At the PET-OMat-S+D3(BJ) (machine-learned potential) level, rutile GeO2 (P42/mnm) (-0.75% biaxial strain in the (001) plane) shows an energy relative to the unstrained cell of 1.185 meV/atom and a mean in-plane stress, positive in tension of -2.682 GPa.